DFT results

* Ba2CeNiO5 (No. 36): r2SCAN+U unit cell volume (36 atoms) 601.6 Å³
* In3AlAs4 (No. 160): HISS unit cell volume (hexagonal axes) 636.3 Å³, number of formula units Z 3
* K2SrCd2Te4 (C2/m): HSE06 hybrid DFT unit cell volume 667.7 Å³, number of atoms in the cell 18, volume per atom 37.10 Å³
* Ta2Sn (I4/mmm): DFT (PBEsol) unit cell volume 112.0 Å³, number of atoms in the cell 6
* RhPt5Zn6 (P2/m): r2SCAN meta-GGA cell volume V 167.9 Å³, number of atoms in the cell 12, volume per atom 13.99 Å³
* Cu3Ir (No. 221): PET-MAD-S 1.6 (machine-learned potential) cell volume V 48.84 Å³, number of atoms in the cell 4
* Co3Ni (No. 194): DFT (PBE) cell volume (Z = 2) 87.04 Å³
* Fe4Zn5 (I4/mmm): r2SCAN meta-GGA unit cell volume 230.8 Å³, number of atoms in the cell 18
* SrMg4Cu2 (No. 136): r2SCAN meta-GGA unit cell volume 307.6 Å³, number of atoms in the cell 14, volume per atom 21.97 Å³
* SrPdAgAsSb (P4/nmm): r2SCAN+SOC unit cell volume 231.0 Å³, number of formula units Z 2
* Pd3Ag3Sn2 (No. 166): PET-OMat-S (machine-learned potential) volume of the unit cell (hexagonal axes) 431.9 Å³, number of atoms in the cell 24, volume per atom 18.00 Å³
* HgZn (No. 123): DFT (PBE) cell volume 40.85 Å³, number of formula units Z 1
* NbZrN2 (No. 123): PET-OMAD-S (machine-learned potential) unit cell volume (4 atoms) 44.52 Å³, volume per atom 11.13 Å³
* SrMgTe2 (No. 166): r2SCAN+rVV10 volume of the conventional unit cell (hexagonal axes) 375.0 Å³, number of atoms in the cell 12
* YAlN2 (No. 156): DFT (PBEsol) unit cell volume 56.39 Å³, number of atoms in the cell 4
* K2MnF4 (I4/mmm): r2SCAN+U unit-cell volume (Z = 2) 230.2 Å³
* Cd4Zn4Se7Te (P3m1): DFT (PBEsol) volume of the conventional unit cell (16 atoms) 412.3 Å³
* Cd3Zn3TeS3Se2 (No. 8): r2SCAN meta-GGA unit-cell volume 597.6 Å³, number of atoms in the cell 24
* NiPd4In (Cmmm): CHGNet 0.3.0 (machine-learned potential) volume of the conventional unit cell 187.0 Å³, number of formula units Z 2
* NaHgBiF6 (No. 143): r2SCAN meta-GGA unit cell volume 117.2 Å³, number of atoms in the cell 9
* Ga3Al3P4N2 (No. 156): PBEsol+SOC volume of the conventional unit cell 201.9 Å³, number of formula units Z 1
* Ce2O2S (No. 164): r2SCAN meta-GGA unit cell volume (5 atoms) 93.27 Å³, volume per atom 18.65 Å³
* Ga5As4Sb (I-4m2): SevenNet-0 (machine-learned potential) unit cell volume 497.8 Å³, number of formula units Z 2, volume per atom 24.89 Å³
* Ir5Cu (No. 123): r2SCAN meta-GGA conventional cell volume 83.46 Å³, number of atoms in the cell 6
* Fe3RhPd4 (Pmma): r2SCAN meta-GGA cell volume (Z = 2) 222.7 Å³, volume per atom 13.92 Å³
* IrN2 (P21/c): DFT-LDA unit cell volume 106.7 Å³, number of formula units Z 4, volume per atom 8.888 Å³
* Ag8Cd3MnSn3SiTe12S4 (No. 6): r2SCAN+rVV10 unit cell volume 955.5 Å³, number of formula units Z 1
* diamond cubic Si: DFT-LDA cell volume 159.9 Å³, number of atoms in the cell 8, volume per atom 19.99 Å³
* chalcopyrite CuAlS2 (No. 122): DFT-LDA cell volume 281.0 Å³, number of atoms in the cell 16, volume per atom 17.56 Å³
* 2H-GaAgO2: DFT (PBEsol) volume of the unit cell 96.73 Å³, number of atoms in the cell 8
* Ga2GeTe (No. 122): r2SCAN+rVV10 cell volume V (Z = 4) 418.2 Å³
* Na5TlGa4 (No. 88): r2SCAN meta-GGA conventional cell volume (40 atoms) 839.6 Å³, volume per atom 20.99 Å³